NaCs₃O (P6₃/mmc, no. 194) | DD-r2SCANH with spin-orbit coupling | excess of the least direct gap over the band gap by DD-r2SCANH: 0.35 eV
SnGaSr₂ (Amm2, no. 38) | PBEsol with the coupling to phonons | Sommerfeld coefficient γ: 4.12 mJ/(mol K²)